First-principles data

* C54-TiSi2 (010) surface, outermost layer Si, subsurface Ti: r²SCAN tensile surface stress τ averaged over in-plane directions 0.4 N/m
* La3InTe2 (011) surface [Immm, No. 71], outermost layer half a plane of La, subsurface Te, La and In: r2SCAN+rVV10 tensile surface stress τ averaged over in-plane directions 0.2 N/m
* Au3SnP7 (001) surface [P2_1/m, No. 11], outermost layer 3 Au, subsurface 3 P: r²SCAN tensile surface stress τ averaged over in-plane directions -0.4 N/m
* U(P2S6)2 (110) surface [I4_1/a, No. 88], outermost layer half a plane of S, subsurface half a plane of S, S, P, P, S, S, S, U, S, S, S, P, P, S and 2 S: r2SCAN+rVV10 tensile surface stress τ averaged over in-plane directions 0.2 N/m